DFT results

compound; space group; theory; result
Hf2NiAs2 (hafnium nickel arsenide); P63/mmc, No. 194; DFT (r2SCAN); "mean net atomic charge of Hf from Bader analysis 1.69 e; mean net atomic charge of Ni from Bader analysis -0.54 e; mean net atomic charge of As from Bader analysis -1.43 e"
intermetallic La3Cu4Sn4; Immm, No. 71; DFT (r2SCAN); "mean net atomic charge of La from Bader analysis 1.44 e; mean net atomic charge of Cu from Bader analysis -0.32 e; mean net atomic charge of Sn from Bader analysis -0.76 e"
Mg2PtNpO8 (magnesium platinum neptunium oxide); Cmmm, No. 65; DFT (r2SCAN); "mean net atomic charge of Mg from Bader analysis 1.77 e; mean net atomic charge of Pt from Bader analysis 2.00 e; mean net atomic charge of Np from Bader analysis 2.84 e; mean net atomic charge of O from Bader analysis -1.05 e"
intermetallic Ag7Ga2; P-31m, No. 162; DFT (r2SCAN); "mean net atomic charge of Ag from Bader analysis -0.05 e; mean net atomic charge of Ga from Bader analysis 0.19 e"